Calculated properties

[SevenNet-l3i5 (machine-learned potential)] FeRhSi in P-62m: unit-cell volume (Z = 3) = 122.2 Å³
[LDA] FeRuTe4 in P2/m, #10: unit-cell volume (6 atoms) = 126.2 Å³
[r²SCAN] Rb2Co2PdS4 in C2/m: unit-cell volume (18 atoms) = 419.6 Å³, volume per atom = 23.31 Å³
[r²SCAN] Ba2Pd2Zn15 in R-3m, #166: unit-cell volume (hexagonal axes) = 993.5 Å³, number of atoms in the cell = 57, volume per atom = 17.43 Å³
[LDA] Ga2BPAs2 in Imm2: unit-cell volume (Z = 2) = 218.7 Å³
[r²SCAN] monoclinic BiMnO3 in C2/c, #15: unit-cell volume (40 atoms) = 487.6 Å³
[r²SCAN] Mo2Ru2CoIrSi6 in Fmm2: unit-cell volume = 726.4 Å³, number of atoms in the cell = 48
[PBE] Ga4N6ScY in Cm, #8: unit-cell volume (24 atoms) = 314.6 Å³
[r²SCAN] VNi7 in P-6m2: unit-cell volume (Z = 1) = 85.28 Å³
[PBE] Hf3N4 in Cmc21, #36: unit-cell volume = 491.4 Å³, number of atoms in the cell = 28
[PBEsol] Cu2In2Sn3 in I4/mmm, #139: unit-cell volume = 296.7 Å³, number of atoms in the cell = 14
[r²SCAN] CaCu2O2 in I41/amd, #141: unit-cell volume (20 atoms) = 261.2 Å³, volume per atom = 13.06 Å³
[r²SCAN] InSc2Ti in Cmcm, #63: unit-cell volume (Z = 4) = 348.8 Å³
[r2SCAN+rVV10] Bi2GaK2Rb in Ibam, #72: unit-cell volume (24 atoms) = 982.3 Å³
[r2SCAN+D3(BJ)] Mo2Se6Ti in P3m1, #156: unit-cell volume = 187.7 Å³, number of formula units Z = 1, volume per atom = 20.86 Å³
[PBE] γ′-Fe4N in Pm-3m, #221: unit-cell volume = 54.45 Å³, number of atoms in the cell = 5, volume per atom = 10.89 Å³
[HSE06] Zr4AuAlN2 in P-6m2: unit-cell volume = 130.5 Å³, number of atoms in the cell = 8
[r²SCAN] hollandite Ir4KO8 in C2/m, #12: unit-cell volume (Z = 2) = 325.0 Å³
[PBEsol] ZrTiO4 in I-4m2: unit-cell volume (12 atoms) = 152.6 Å³
[r2SCAN+U] RhTi7Si8O28 in C2: unit-cell volume = 970.6 Å³, number of formula units Z = 2
[LDA] Ge4S2SeTe in P4mm, #99: unit-cell volume = 171.4 Å³, number of formula units Z = 1
[r²SCAN] Ag7MgZn4 in P-1, #2: unit-cell volume (12 atoms) = 195.0 Å³, volume per atom = 16.25 Å³
[HSE06+D3(BJ)] Se6SnTi2 in R-3, #148: unit-cell volume (hexagonal axes) = 594.7 Å³, number of formula units Z = 3, volume per atom = 22.03 Å³
[r²SCAN] AlLi7 in P-1, #2: unit-cell volume = 148.6 Å³, number of atoms in the cell = 8
[HSE06+D3] GeO3Sn in R-3, #148: unit-cell volume (hexagonal axes) = 425.7 Å³, number of formula units Z = 6, volume per atom = 14.19 Å³
[PET-OMAD-S+D3(BJ) (machine-learned potential)] SnCdO2 in P4mm: unit-cell volume = 61.31 Å³, number of atoms in the cell = 4, volume per atom = 15.33 Å³
[vdW-DF-C09] Ge4SnSiN8 in R3m: unit-cell volume (hexagonal axes) = 442.9 Å³, number of formula units Z = 3
[vdW-DF3-opt1] HgPbSn2Te4 in P2/m, #10: unit-cell volume (8 atoms) = 247.9 Å³
[r²SCAN] AlTaTi in P63/mmc, #194: unit-cell volume (Z = 2) = 99.32 Å³
[PBEsol] PdCdSi in Fmmm: unit-cell volume (Z = 8) = 399.8 Å³
[PBEsol] Rb2Li4PSb in Pmm2: unit-cell volume (8 atoms) = 206.1 Å³
[r²SCAN] HgMgS2 in P4/mmm, #123: unit-cell volume = 78.54 Å³, number of formula units Z = 1